{"formula": "ReSTe", "sg": "F-43m, no. 216", "case": "+3% uniaxial strain along [110]", "xc": "DFT (r2SCAN)", "E_strain [meV atom⁻¹]": 6.958, "uniaxial stress (tension positive) [GPa]": 3.290}
{"formula": "La2CuAg3Al4", "sg": "P-4m2, no. 115", "xc": "DFT (r2SCAN)", "elastic tensor component C11 [GPa]": 140, "elastic tensor component C12 [GPa]": 42.9, "elastic tensor component C13 [GPa]": 70.3, "elastic tensor component C33 [GPa]": 110, "elastic tensor component C44 [GPa]": 36.6, "elastic tensor component C66 [GPa]": 27.9}
{"formula": "La3CoGa3Ge2 (10-10)", "sg": "P-62m, no. 189", "case": "12.4 Å film", "xc": "DFT (r2SCAN)", "average nearest-neighbor distance ⟨d_NN⟩ [Å]": 2.630, "slab thickness d between the centres of the outermost atoms [Å]": 11.01, "min. internuclear distance [Å]": 2.474}
{"formula": "Ba2IrTaO6", "sg": "Fm-3m, no. 225", "xc": "DFT (r2SCAN)", "B_0 [GPa]": 188}